Simulation summary

With r2SCAN+rVV10, we obtain for a (100)-oriented surface of BaSr2SnO (P4/mmm) (outermost layer a half layer of BaSrO, subsurface SrSn) a work function of 1.83 eV.